Computed values

HSE06 gives Co$_{4}$PtNi (space group P-6m2) a unit cell volume of 77.24 Å³, a number of formula units Z of 1 and a volume per atom of 12.87 Å³. PBEsol predicts that high-temperature gamma-Na$_{2}$Si$_{2}$O$_{5}$ has a unit cell volume of 1065 Å³, a number of formula units Z of 8 and a volume per atom of 14.79 Å³. r²SCAN predicts that La4Ir3Cu (space group Pmm2) has a unit cell volume of 193.7 Å³ and a number of formula units Z of 1. r²SCAN predicts that TlPbBr$_{3}$ (space group Pnma) has a unit cell volume of 677.0 Å³ and a number of atoms in the cell of 20. PET-MAD-S 1.6 (machine-learned potential) gives CaMg$_{2}$CdTe$_{2}$Se$_{2}$ (space group I4/mmm) a unit cell volume of 410.7 Å³ and a number of atoms in the cell of 16. r²SCAN+rVV10 gives La2AlSe5 (space group P4/mmm) a unit cell volume (8 atoms) of 199.7 Å³. PET-OMAD-S (machine-learned potential) predicts that ordered InP$_{0.5}$As$_{0.25}$Sb$_{0.25}$ (space group Cm) has a unit cell volume (16 atoms) of 450.9 Å³. PBEsol predicts that bcc Sn (space group Im-3m) has a unit cell volume of 52.10 Å³ and a number of atoms in the cell of 2. r²SCAN gives Sn$_{2}$SiN$_{4}$ (space group Fd-3m) a unit cell volume of 637.5 Å³, a number of atoms in the cell of 56 and a volume per atom of 11.38 Å³. r²SCAN+rVV10 gives CoSc$_{6}$Br$_{10}$ (space group P-1) a unit cell volume (Z = 1) of 441.8 Å³. PBE predicts that NiPdGe (space group P-62m) has a unit cell volume of 124.1 Å³, a number of atoms in the cell of 9 and a volume per atom of 13.79 Å³. r²SCAN gives Ag$_{2}$In$_{2}$TeS$_{3}$ (space group C2) a unit cell volume of 425.9 Å³ and a number of formula units Z of 2. r²SCAN+D4 gives Li$_{6}$AsI$_{3}$ (space group P6$_{3}$mc) a unit cell volume of 511.6 Å³ and a number of atoms in the cell of 20. PBE predicts that TiMoNH (space group R3m) has a unit cell volume (hexagonal axes) of 112.5 Å³ and a number of formula units Z of 3. PBE+rVV10L gives Li$_{4}$TiS$_{4}$ (space group I-42m) a unit cell volume (Z = 2) of 364.1 Å³ and a volume per atom of 20.23 Å³. GFN1-xTB (tight binding) gives Ga$_{3}$PAs$_{2}$ (space group I-4m2) a unit cell volume of 281.7 Å³ and a number of formula units Z of 2. r²SCAN+rVV10 gives EuGaCl$_{3}$ (space group Cmcm) a unit cell volume of 538.6 Å³ and a number of formula units Z of 4. r²SCAN predicts that ReTe$_{8}$Se$_{7}$O$_{32}$ (space group P1) has a unit cell volume of 758.4 Å³, a number of formula units Z of 1 and a volume per atom of 15.80 Å³. r²SCAN gives Zr2VNi3 (space group R-3m) a unit cell volume (hexagonal axes) of 260.7 Å³ and a number of atoms in the cell of 18. r²SCAN gives Cu$_{2}$GaAlO$_{4}$ (space group P-3m1) a unit cell volume of 83.13 Å³ and a number of formula units Z of 1. r²SCAN+U gives Ca$_{2}$FeO$_{3}$Br (space group P4/nmm) a unit cell volume (Z = 2) of 221.9 Å³. PBE0 gives KScTi2O6 (space group R-3) a unit cell volume (hexagonal axes, 30 atoms) of 458.7 Å³ and a volume per atom of 15.29 Å³. r²SCAN gives Li4SnSiS6 (space group Cm) a unit cell volume (24 atoms) of 503.2 Å³. r²SCAN gives AgIn$_{2}$BiTe$_{2}$ (space group I-4m2) a unit cell volume of 427.3 Å³ and a number of atoms in the cell of 12.